DFT results

Formula & Symmetry & Case & Method & Remark & Result \\
\hline
BaS3 & P-421m & holes & HSE06 + spin-orbit coupling & - & highest power factor over relaxation time (with a coefficient of at least 100 microvolt per K, 300 K) 11 ×10¹⁰ W/(m K² s) \\
C12H6F2N2O2 & P-1 & - & r²SCAN+rVV10 & - & electron density of states mass 3.2 m_e; effective density of conduction states at 300 K 1.4e+20 per cm³; distance to the next conduction band 0.13 eV; hole mass 4.1 m_e; hole density of states mass 6.4 m_e; effective density of valence states at 300 K 4.1e+20 per cm³ \\
CaCu4As3 & P4/mmm & - & r2SCAN & - & reflectance (450 nm) 43 %; reflectance (550 nm) 42 %; reflectance (633 nm) 37 %; reflectance (650 nm) 37 % \\
RaEuZr2O6 & P4/mmm & - & r2SCAN & - & energy above hull 40 meV/atom; cohesive energy 6.71 eV/atom; density 7.39 g/cm³; formation energy with spin-orbit coupling -3.501 eV/atom \\
YNi2Rh3 & P6/mmm & - & r2SCAN & - & colour CIELAB (L*) 86; colour CIELAB (a*) 0.00; colour CIELAB (b*) 2; colour CIELAB (C*) 2 \\
C1 Zn1 Zr3 & Cmcm & - & r2SCAN & - & bulk modulus 130 GPa \\
C6H8B2O4 & P-1 & - & r²SCAN+rVV10 & - & electron density of states mass 1.4 m_e; effective density of conduction states at 300 K 4e+19 per cm³; distance to the next conduction band 1.68 eV; hole mass 1.7 m_e; hole density of states mass 3.2 m_e; effective density of valence states at 300 K 1.4e+20 per cm³ \\
Au1 Cr1 O2 & P63/mmc & - & HISS & not the ground state & volume 11.9 Å³ per atom \\
O6 Sr1 Te1 Zr1 & P312 & - & r2SCAN & signs depend on the cell's orientation & Pockels coefficient (r22) -2.48 pm/V; Pockels coefficient (r41) 0.73 pm/V \\
GeP3 (germanium triphosphide) & R-3m & - & HSE06 + spin-orbit coupling & - & undoped conductivity over relaxation time (a, 300 K) 330 ×10¹⁸ per Ω m s; undoped conductivity over relaxation time (a, 600 K) 330 ×10¹⁸ per Ω m s; undoped conductivity over relaxation time (a, 900 K) 330 ×10¹⁸ per Ω m s; undoped conductivity over relaxation time (c, 300 K) 590 ×10¹⁸ per Ω m s; undoped conductivity over relaxation time (c, 600 K) 580 ×10¹⁸ per Ω m s; undoped conductivity over relaxation time (c, 900 K) 580 ×10¹⁸ per Ω m s \\
Y2Pd3GaGe4 & P-4m2 & - & r2SCAN & - & resistivity times mean free path along worst axis 54.2 ×10⁻¹⁶ Ω m² \\
Al1 Cu3 Sr4 & Pmm2 & - & r2SCAN & metallic, and in good metals electrons carry most of the heat & bulk over shear modulus 2.56; longitudinal sound speed 3.28 km/s; transverse sound speed 1.66 km/s; mean sound speed 1.86 km/s; Debye temperature 179 K; minimum lattice thermal conductivity 0.38 W/(m K) \\
Mo2 Nb1 O8 & C2/m & - & MACE-MPA-0 (machine-learned potential) & - & bulk modulus 33 GPa \\
Ba2Pd6PtGe & C2/m & - & r2SCAN & - & electrons per atom (filled shells, Ba 5p) 6.0; band centre from the Fermi level (filled shells, Ba 5p) -13.09 eV; electrons per atom (filled shells, Pd 4d) 9.4; band centre from the Fermi level (filled shells, Pd 4d) -2.49 eV; electrons per atom (filled shells, Pt 5d) 9.2; band centre from the Fermi level (filled shells, Pt 5d) -2.29 eV \\
Zr6GaSn & Pm-3 & - & r2SCAN & - & net spin moment (with spin-orbit coupling) 1.07 μB per formula unit \\
Ag1 Nd3 S7 Si1 & P63 & - & r2SCAN & - & largest shear thickness coupling k2 3.1 %; largest clamped film e31f 0.58 C/m²; largest harvesting figure 2.5 GPa \\